Calculated properties

Compound & Space group & System & Method & Remark & Result \\
\hline
hexagonal TaRh$_3$ & P6$_3$/mmc, hexagonal & - & PBEsol+DMFT & - & electronic specific-heat coefficient γ 6.728 mJ/(mol K²) \\
tetragonal Hf$_4$GaGe & I422, tetragonal & - & r2SCAN & - & E$_{hull}$ 0.0 meV/atom; cohesive energy (E$_{coh}$) 5.97 eV per atom; density of states at the Fermi level 0.56 per eV per atom; bare electronic specific heat coefficient γ 7.98 mJ/(mol K²); theoretical density 12.22 g/cm³; formation energy with SOC -0.607 eV per atom \\
monoclinic ScNb$_2$O$_6$ & P2$_1$, monoclinic & - & PBEsol+DMFT & - & electronic specific-heat coefficient γ 11.547 mJ/(mol K²) \\
orthorhombic Y$_3$RuN & Cmcm, orthorhombic & - & r2SCAN & - & E$_{hull}$ 112 meV/atom; cohesive energy (E$_{coh}$) 5.56 eV per atom; density of states at the Fermi level 0.41 per eV per atom; bare electronic specific heat coefficient γ 4.85 mJ/(mol K²); theoretical density 6.30 g/cm³ \\
Ca2Ir3O8 & R-3m & - & r2SCAN & - & E$_{hull}$ 56 meV/atom; cohesive energy (E$_{coh}$) 5.34 eV per atom; density of states at the Fermi level 0.23 per eV per atom; bare electronic specific heat coefficient γ 7.0 mJ/(mol K²); theoretical density 7.69 g/cm³; formation energy with SOC -1.656 eV per atom \\
orthorhombic ZrRu$_2$O$_6$ & Pmn2$_1$, orthorhombic & - & PET-OMat, harmonic, at constant volume, on a structure that the potential relaxed and DFT didn't & - & harmonic phonon heat capacity at 298 K calculated with a machine-learned potential 167.4 J/(mol K) \\
monoclinic Co$_3$PtSe$_4$S$_4$ & C2/m, monoclinic & - & PBEsol+DMFT & - & electronic specific-heat coefficient γ 14.98 mJ/(mol K²) \\
Hf-Ti-Sc-O glass (cation ratio Hf:Ti:Sc = 35:34:31) & - & - & r²SCAN+rVV10 & a learned potential made the glass & S$_{vib}$(300 K) 2.21 k_B per atom; zero-point vibrational energy 70.9 meV/atom \\
triclinic Ba$_3$Ge$_2$B$_6$O$_{16}$ & P-1, triclinic & - & r2SCAN & - & C$_v$(50 K) 78 J/(mol K); C$_v$(100 K) 173 J/(mol K); C$_v$(200 K) 310 J/(mol K); C$_v$(298 K) 410 J/(mol K); C$_v$(600 K) 567 J/(mol K); C$_v$(1000 K) 629 J/(mol K) \\
tetragonal DyIrSi$_3$ & I4mm, tetragonal & - & r2SCAN & 4f levels left out & E$_{hull}$ 25 meV/atom; density of states at the Fermi level 0.25 per eV per atom; bare electronic specific heat coefficient γ 2.90 mJ/(mol K²); theoretical density 8.59 g/cm³; formation energy with SOC -0.827 eV per atom \\
olivine-type NaLuSiO$_4$ & - & - & r2SCAN & - & phonon entropy at 50 K 7.7 J/(mol K); phonon entropy at 100 K 31.5 J/(mol K); phonon entropy at 200 K 84.7 J/(mol K); phonon entropy at 298 K 129.5 J/(mol K); phonon entropy at 600 K 229.6 J/(mol K); phonon entropy at 1000 K 312.9 J/(mol K) \\
cubic MnFeIrGa & F-43m, cubic & - & r2SCAN & - & E$_{hull}$ 55 meV/atom; cohesive energy (E$_{coh}$) 4.76 eV per atom; density of states at the Fermi level 0.90 per eV per atom; bare electronic specific heat coefficient γ 8.44 mJ/(mol K²); theoretical density 11.44 g/cm³; formation energy with SOC -0.296 eV per atom \\
monoclinic Ba$_2$Fe$_3$CuGa$_{10}$ & Cm, monoclinic & - & PBEsol+DMFT & - & electronic specific-heat coefficient γ 47.39 mJ/(mol K²) \\
orthorhombic InGa$_3$Al$_2$P$_6$ & Pmm2, orthorhombic & - & PET-OMAD-S (machine-learned potential) & - & wavenumber of the lowest-lying optical phonon at the Brillouin zone centre (negative if imaginary) 58.23 1/cm; α$_V$/3 (300 K) 3.694 10⁻⁶/K; mode-averaged Grüneisen parameter at room temperature 0.501; C$_p$ at room temperature 260.6 J/(mol K); entropy (298.15 K) 320.4 J/(mol K) \\
cubic RhZn (110) surface & Pm-3m, cubic & film thickness 18.9 Å & PBEsol+DMFT & - & electronic specific-heat coefficient γ 3.386 mJ/(mol K²) \\
monoclinic In$_2$Si$_2$O$_7$ & C2/m, monoclinic & - & r2SCAN & - & α$_V$/3 (300 K) 2.262 10⁻⁶/K; mode-averaged Grüneisen parameter at room temperature 0.490; C$_p$ at room temperature 186.0 J/(mol K); entropy (298.15 K) 181.8 J/(mol K) \\
tetragonal Co$_2$AgCu$_3$ & P4/mmm, tetragonal & using the Pt$_2$AgCu$_3$ cell parameters & PBEsol+DMFT & - & electronic specific-heat coefficient γ 116.58 mJ/(mol K²) \\
tetragonal Sc$_2$FeGa$_4$Sn$_2$ & I4/mmm, tetragonal & - & PBEsol+DMFT & - & electronic specific-heat coefficient γ 6.219 mJ/(mol K²) \\
tetragonal BaAu$_5$In & I-4m2, tetragonal & - & r2SCAN & - & E$_{hull}$ 21 meV/atom; cohesive energy (E$_{coh}$) 3.55 eV per atom; density of states at the Fermi level 0.25 per eV per atom; bare electronic specific heat coefficient γ 4.20 mJ/(mol K²); theoretical density 13.57 g/cm³; formation energy with SOC -0.459 eV per atom \\
orthorhombic Zr$_2$ZnIn$_5$ & Pbam, orthorhombic & - & r2SCAN & - & E$_{hull}$ 35 meV/atom; cohesive energy (E$_{coh}$) 3.42 eV per atom; density of states at the Fermi level 0.34 per eV per atom; bare electronic specific heat coefficient γ 6.32 mJ/(mol K²); theoretical density 8.06 g/cm³ \\
Ba8Ag2Zn & C2/m & - & r2SCAN & - & E$_{hull}$ 47 meV/atom; cohesive energy (E$_{coh}$) 2.23 eV per atom; density of states at the Fermi level 0.84 per eV per atom; bare electronic specific heat coefficient γ 21.7 mJ/(mol K²); theoretical density 4.56 g/cm³ \\
tungsten-yttrium-aluminum-phosphorus glass (51 at.% W, 20 at.% Y, 12 at.% Al and 17 at.% P) & - & - & r2SCAN & a learned potential made the glass; the alloy has partly unmixed & S$_{vib}$(300 K) 4.09 k_B per atom; zero-point vibrational energy 32.9 meV/atom \\
TaNi15Cu4 & P4/mmm & - & r2SCAN & - & E$_{hull}$ 44 meV/atom; cohesive energy (E$_{coh}$) 4.69 eV per atom; density of states at the Fermi level 0.73 per eV per atom; bare electronic specific heat coefficient γ 34.4 mJ/(mol K²); theoretical density 9.96 g/cm³; formation energy with SOC -0.026 eV per atom \\
trigonal K$_3$Cu$_2$FeF$_9$ & P-3m1, trigonal & - & r²SCAN+U & - & E$_{hull}$ 34 meV/atom; density of states at the Fermi level 0.51 per eV per atom; bare electronic specific heat coefficient γ 18.0 mJ/(mol K²); theoretical density 3.91 g/cm³ \\